Computed values

[DFT (r2SCAN)] Mo2Pd3Pt4 (space group C2/m): imaginary part of the interband dielectric function at 0.5 eV = 64, imaginary part of the interband dielectric function at 0.75 eV = 68, imaginary part of the interband dielectric function at 1 eV = 66, imaginary part of the interband dielectric function at 1.25 eV = 54, imaginary part of the interband dielectric function at 1.5 eV = 46, imaginary part of the interband dielectric function at 2 eV = 49
[r²SCAN+rVV10] BiSb (space group No. 160): imaginary part of the interband dielectric function at 0.5 eV = 86, imaginary part of the interband dielectric function at 0.75 eV = 85, imaginary part of the interband dielectric function at 1 eV = 73, imaginary part of the interband dielectric function at 1.25 eV = 68, imaginary part of the interband dielectric function at 1.5 eV = 61, imaginary part of the interband dielectric function at 2 eV = 54
[DFT (r2SCAN)] AlCrIr2 (space group No. 139): imaginary part of the interband dielectric function at 3 eV = 21, imaginary part of the interband dielectric function at 5 eV = 10
[DFT (r2SCAN)] Ta5GaB2 (space group I4/mcm): imaginary part of the interband dielectric function at 3 eV = 14, imaginary part of the interband dielectric function at 5 eV = 11
[r²SCAN+rVV10] Ba2Bi4In2Mg (space group No. 12): imaginary part of the interband dielectric function at 0.5 eV = 17, imaginary part of the interband dielectric function at 0.75 eV = 13, imaginary part of the interband dielectric function at 1 eV = 11, imaginary part of the interband dielectric function at 1.25 eV = 11, imaginary part of the interband dielectric function at 1.5 eV = 13, imaginary part of the interband dielectric function at 2 eV = 20
[DFT (r2SCAN)] LaPtSn3 (space group Cmmm): imaginary part of the interband dielectric function at 3 eV = 15, imaginary part of the interband dielectric function at 5 eV = 8.3
[DFT (r2SCAN)] As2BaCu2 (space group No. 129): imaginary part of the interband dielectric function at 3 eV = 14, imaginary part of the interband dielectric function at 5 eV = 8.1
[r²SCAN+rVV10] HTeSe2 (space group C2/m): imaginary part of the interband dielectric function at 3 eV = 8.7, imaginary part of the interband dielectric function at 5 eV = 2.4
[DFT (r2SCAN)] HfIrPdZn (space group No. 119): imaginary part of the interband dielectric function at 0.5 eV = 20, imaginary part of the interband dielectric function at 0.75 eV = 22, imaginary part of the interband dielectric function at 1 eV = 36, imaginary part of the interband dielectric function at 1.25 eV = 27, imaginary part of the interband dielectric function at 1.5 eV = 22, imaginary part of the interband dielectric function at 2 eV = 19
[DFT (r2SCAN)] Al2Cu2Zr (space group No. 129): imaginary part of the interband dielectric function at 3 eV = 15, imaginary part of the interband dielectric function at 5 eV = 10
[r²SCAN+rVV10] CsRb2AuO (space group P4/mmm): imaginary part of the interband dielectric function at 0.5 eV = 1.5, imaginary part of the interband dielectric function at 0.75 eV = 1.2, imaginary part of the interband dielectric function at 1 eV = 0.97, imaginary part of the interband dielectric function at 1.25 eV = 0.76, imaginary part of the interband dielectric function at 1.5 eV = 0.53, imaginary part of the interband dielectric function at 2 eV = 0.42
[r²SCAN+rVV10] NiHfTe2 (space group Cmce): imaginary part of the interband dielectric function at 0.5 eV = 15, imaginary part of the interband dielectric function at 0.75 eV = 19, imaginary part of the interband dielectric function at 1 eV = 12, imaginary part of the interband dielectric function at 1.25 eV = 9.1, imaginary part of the interband dielectric function at 1.5 eV = 9.1, imaginary part of the interband dielectric function at 2 eV = 12
[DFT (r2SCAN)] Ca2Pd6Sn (space group P-3m1): imaginary part of the interband dielectric function at 0.5 eV = 43, imaginary part of the interband dielectric function at 0.75 eV = 56, imaginary part of the interband dielectric function at 1 eV = 30, imaginary part of the interband dielectric function at 1.25 eV = 19, imaginary part of the interband dielectric function at 1.5 eV = 18, imaginary part of the interband dielectric function at 2 eV = 16
[DFT (r2SCAN)] Ca3Cu2Sb3 (space group Cmcm): imaginary part of the interband dielectric function at 0.5 eV = 11, imaginary part of the interband dielectric function at 0.75 eV = 7.6, imaginary part of the interband dielectric function at 1 eV = 9.5, imaginary part of the interband dielectric function at 1.25 eV = 9.2, imaginary part of the interband dielectric function at 1.5 eV = 11, imaginary part of the interband dielectric function at 2 eV = 10
[DFT (r2SCAN)] Y5Ru4Zn (space group P4/mmm): imaginary part of the interband dielectric function at 3 eV = 10, imaginary part of the interband dielectric function at 5 eV = 9.4
[DFT (r2SCAN)] LaPt2Sr (space group No. 38): imaginary part of the interband dielectric function at 3 eV = 15, imaginary part of the interband dielectric function at 5 eV = 7.3
[DFT (r2SCAN)] NiPt (space group No. 141): imaginary part of the interband dielectric function at 3 eV = 12, imaginary part of the interband dielectric function at 5 eV = 5.3
[DFT (r2SCAN)] IrPdSc2 (space group No. 123): imaginary part of the interband dielectric function at 3 eV = 6.5, imaginary part of the interband dielectric function at 5 eV = 16
[DFT (r2SCAN)] Al4MgY5 (space group No. 123): imaginary part of the interband dielectric function at 3 eV = 13, imaginary part of the interband dielectric function at 5 eV = 4.0
[r²SCAN+rVV10] CaInSb (space group I4/mmm): imaginary part of the interband dielectric function at 3 eV = 12, imaginary part of the interband dielectric function at 5 eV = 5.6
[DFT (r2SCAN)] La4Ni3Pt (space group No. 25): imaginary part of the interband dielectric function at 3 eV = 13, imaginary part of the interband dielectric function at 5 eV = 7.0
[DFT (r2SCAN)] Eu2HN (space group No. 166): imaginary part of the interband dielectric function at 3 eV = 3.1, imaginary part of the interband dielectric function at 5 eV = 4.7
[DFT (r2SCAN)] AuPd5Sc4 (space group No. 12): imaginary part of the interband dielectric function at 0.5 eV = 82, imaginary part of the interband dielectric function at 0.75 eV = 44, imaginary part of the interband dielectric function at 1 eV = 31, imaginary part of the interband dielectric function at 1.25 eV = 22, imaginary part of the interband dielectric function at 1.5 eV = 15, imaginary part of the interband dielectric function at 2 eV = 11
[DFT (r2SCAN)] CaSi2SrZn2 (space group No. 164): imaginary part of the interband dielectric function at 0.5 eV = 2.8, imaginary part of the interband dielectric function at 0.75 eV = 0.12, imaginary part of the interband dielectric function at 1 eV = 5.1, imaginary part of the interband dielectric function at 1.25 eV = 17, imaginary part of the interband dielectric function at 1.5 eV = 16, imaginary part of the interband dielectric function at 2 eV = 25
[DFT (r2SCAN)] ordered Sr0.5Ca0.5Ag (space group No. 123): imaginary part of the interband dielectric function at 0.5 eV = 18, imaginary part of the interband dielectric function at 0.75 eV = 5.4, imaginary part of the interband dielectric function at 1 eV = 3.4, imaginary part of the interband dielectric function at 1.25 eV = 3.5, imaginary part of the interband dielectric function at 1.5 eV = 4.8, imaginary part of the interband dielectric function at 2 eV = 9.3
[DFT (r2SCAN)] Nb8Pt (space group No. 139): imaginary part of the interband dielectric function at 3 eV = 17, imaginary part of the interband dielectric function at 5 eV = 16
[DFT (r2SCAN)] Al10Ru2Y (space group No. 63): imaginary part of the interband dielectric function at 3 eV = 21, imaginary part of the interband dielectric function at 5 eV = 12
[DFT (r2SCAN)] Mo2Ru6B (space group Fm-3m): imaginary part of the interband dielectric function at 0.5 eV = 74, imaginary part of the interband dielectric function at 0.75 eV = 56, imaginary part of the interband dielectric function at 1 eV = 58, imaginary part of the interband dielectric function at 1.25 eV = 77, imaginary part of the interband dielectric function at 1.5 eV = 72, imaginary part of the interband dielectric function at 2 eV = 43
[DFT (r2SCAN)] Mg3Zr (space group No. 129): imaginary part of the interband dielectric function at 3 eV = 6.5, imaginary part of the interband dielectric function at 5 eV = 2.2
[r²SCAN+rVV10] F6Hg3Nb (space group No. 162): imaginary part of the interband dielectric function at 0.5 eV = 0.02, imaginary part of the interband dielectric function at 0.75 eV = 0.01, imaginary part of the interband dielectric function at 1 eV = 0.10, imaginary part of the interband dielectric function at 1.25 eV = 0.94, imaginary part of the interband dielectric function at 1.5 eV = 1.0, imaginary part of the interband dielectric function at 2 eV = 0.46
[DFT (r2SCAN)] AuCu6Sn (space group No. 187): imaginary part of the interband dielectric function at 3 eV = 9.1, imaginary part of the interband dielectric function at 5 eV = 5.8
[DFT (r2SCAN)] C2Ga2MoNb3 (space group No. 156): imaginary part of the interband dielectric function at 3 eV = 21, imaginary part of the interband dielectric function at 5 eV = 12